Simulation summary

Task: estimate the GGA-PBEsol result for β-Co₂P₂O₇.
Answer: volume of the unit cell (22 atoms) 232.8 Å³ and volume per atom 10.58 Å³

Task: estimate the r²SCAN result for BaPtGa₂ (space group R3̄m).
Answer: volume of the unit cell (hexagonal axes, Z = 3) 289.7 Å³

Q: What does r²SCAN give for EuC₂ (space group I4/mmm)?
A: The volume of the unit cell is 100.3 Å³ and the number of atoms in the cell is 6.

Q: What does HSE12s give for Cd₂InBi (space group P4/mmm)?
A: The volume of the unit cell (Z = 1) is 105.5 Å³.

Q: What does r²SCAN give for Ta₄Ni₇Ir (space group C2/m)?
A: The volume of the unit cell is 315.9 Å³ and the number of formula units Z is 2.

Q: What does PET-OMat-S (machine-learned potential) give for Ti₃Se₅ (space group C2/c)?
A: The volume of the unit cell is 673.1 Å³ and the number of atoms in the cell is 32.

Q: What does GGA-PBEsol give for Mg₂SiGeO₆ (space group R3)?
A: The volume of the unit cell (hexagonal axes) is 278.9 Å³ and the number of formula units Z is 3.

Task: estimate the HSE06 result for Mn₂As (space group P4/nmm) (remark: doubtful).
Answer: volume of the unit cell 106.6 Å³ and number of atoms in the cell 6

Task: estimate the r²SCAN result for Ba(BrO₃)₂ (space group Fdd2).
Answer: volume of the unit cell 1305 Å³, number of atoms in the cell 72 and volume per atom 18.12 Å³

Q: What does BLYP give for Mg₂GeSe₄ (space group Fd3̄m)?
A: The volume of the unit cell (56 atoms) is 1403 Å³.

Q: What does PET-OMat-S (machine-learned potential) give for Li₂MnSiSe₄ (space group I4̄)?
A: The volume of the unit cell is 381.4 Å³ and the number of formula units Z is 2.

Task: estimate the PET-OMAD-S (machine-learned potential) result for RuAsS (space group P2₁).
Answer: volume of the unit cell 191.6 Å³ and number of atoms in the cell 12

Q: What does MACE-MPA-0 (machine-learned potential) give for Ge₃Si₁₁C₂ (space group Cm)?
A: The volume of the unit cell (32 atoms) is 577.1 Å³.

Task: estimate the vdW-DF-cx result for ThTeSe₂ (space group P2₁/m).
Answer: volume of the unit cell 238.7 Å³ and number of atoms in the cell 8

Q: What does r2SCAN+rVV10 give for Rb2CuTaS4 (space group C2)?
A: The volume of the unit cell (Z = 2) is 437.8 Å³.

Q: What does PET-OMat-S (machine-learned potential) give for Nb₂CrFe₂Ru (space group C2/m)?
A: The volume of the unit cell (Z = 2) is 167.0 Å³ and the volume per atom is 13.92 Å³.

Task: estimate the r2SCAN+rVV10 result for RbPtTl₄Se₂ (space group P4/mmm).
Answer: volume of the unit cell 238.7 Å³, number of formula units Z 1 and volume per atom 29.84 Å³

Task: estimate the r²SCAN result for Sr₂Au₂ZnAs (space group Pmma).
Answer: volume of the unit cell (Z = 2) 295.7 Å³

Task: estimate the LDA result for Mn3S4 (space group Fd-3m) (remark: not the ground state; doubtful).
Answer: volume of the unit cell 877.2 Å³, number of atoms in the cell 56 and volume per atom 15.66 Å³

Q: What does r2SCAN+D3(BJ)-ATM give for In6GaP4As3 (space group R3m)?
A: The volume of the unit cell (hexagonal axes) is 1084 Å³, the number of formula units Z is 3 and the volume per atom is 25.81 Å³.

Task: estimate the GGA-PBEsol result for Ga₈NAs₄Sb₃ (space group R3m).
Answer: volume of the unit cell (hexagonal axes) 1125 Å³ and number of formula units Z 3

Task: estimate the optPBE-vdW result for Ir4Al (space group I4/m).
Answer: volume of the unit cell (10 atoms) 145.9 Å³ and volume per atom 14.59 Å³

Q: What does r²SCAN give for CoAlNO (space group Pmc2₁) (remark: not the ground state)?
A: The volume of the unit cell (8 atoms) is 87.55 Å³.

Q: What does r2SCAN+rVV10 give for Pb2GeS3 (space group P21/m)?
A: The volume of the unit cell (12 atoms) is 331.2 Å³.